Calculated properties

Formula & Symmetry & System & Functional & Remark & Result \\
\hline
MoTe$_2$ & P$\bar{6}$m2 & two-dimensional structure, 1 monolayer & r2SCAN+rVV10 & - & cleavage energy E$_{cl}$ 0.32 J/m^2 \\
C$_{16}$H$_{24}$Br$_2$O$_8$ & P$\bar{1}$ & - & r2SCAN+rVV10 & - & effective mass of electrons along the crystallographic c axis 2.8 m_e; electron effective mass m$_e$* at 27° to [111] 42 m_e \\
ZrTaN$_3$ & Ibca & double counting: following, bands: r2scan, kelvin: 600 & r2SCAN+DMFT at 600 K, paramagnetic & - & DMFT spectral gap in the paramagnetic state 2.1 eV; long-lived local magnetic moment (DMFT) 0.08 Bohr magnetons; DMFT local moment μ$_{loc}$ (instantaneous) 1.417 Bohr magnetons \\
Hf$_2$TiS$_4$Se$_2$ & P3m1 & - & r2SCAN+D3(BJ) & doubtful: the gap is so narrow that the bands may be inverted & directionally averaged hole effective mass (harmonic mean) 0.314 m_e \\
Zn4OS3 & P-43m & temperature: 300, mass of: O, mass: 32.1 & Boltzmann equation in the hybrid HSE06, with O's mass set to 32.1 & - & HSE06 Boltzmann-transport mean phonon thermal conductivity at 300 K with mass substitution on one element 16.52 W m⁻¹ K⁻¹; lattice thermal conductivity along the most conductive direction at 300 K from the Boltzmann transport equation (HSE06, atomic mass of one element changed) 16.52 W m⁻¹ K⁻¹; smallest principal value of the HSE06 BTE lattice thermal conductivity tensor at 300 K with the mass of one element artificially altered 16.52 W m⁻¹ K⁻¹; lattice thermal conductivity anisotropy ratio κ$_{max}$/κ$_{min}$ at 300 K (BTE, HSE06, one element's mass changed) 1.00; mean lattice thermal conductivity κ$_l$ at 300 K from HSE06 Boltzmann transport, with all elements monoisotopic and one assigned a different mass 16.95 W m⁻¹ K⁻¹; HSE06-BTE average phonon linewidth normalized by frequency at 300 K with mass substitution on one element 2.25 % \\
Mn2Rh5ZnB2 & P4/mbm, tetragonal & - & r²SCAN & - & net spin moment 0.00 μ_B/atom \\
GePb$_5$C$_2$ & Pm & - & BEEF-vdW & doubtful: the k-mesh, or the interpolation on it, may be too coarse & electronic density of states near the Fermi level (within about 0.2 eV) 0.406 states/eV per atom \\
CdAlSbTe & R3m & Si substituting for Al & r2SCAN+rVV10 with HSE06 band edges & - & zero-phonon transition energy for hole capture by the q = 0 defect 1.48 eV; Franck–Condon shift for hole capture at charge 0 0.16 eV; mean phonon energy of the q → q + 1 hole-capture transition with q = 0 22 meV; Huang–Rhys factor S (lower bound, hole capture, q = 0) 7.4; classical hole capture barrier from the configuration coordinate diagram (initial charge 0) 2.70 eV; vertical emission energy for radiative hole capture by the 0 state 1.32 eV \\
CrGe & P2$_1$3 & - & r²SCAN & - & net spin moment 0.00 μ_B/atom \\
Ni$_9$Ge$_2$Si & P4/mmm & - & r²SCAN & - & density of electronic states at ε$_F$ 0.49 per eV per atom \\
Pd2Pt5Zn & I4/mmm & - & r²SCAN & - & DOS at E$_F$ with SOC 0.90 per eV per atom \\
CrNb5O6 & P4/mmm & - & r²SCAN & - & bulk modulus B$_0$ 248 GPa \\